Calculated properties

compound & symmetry & method & remark & E$_{mix}$ (ref. AgNCO and CuNCO, both Cmcm) [meV atom⁻¹] \\
\hline
AgC$_{2}$CuN$_{2}$O$_{2}$ & C2/m & SCAN+rVV10 & doubtful: the cell and its end members may not have kept one structure & -6.414 \\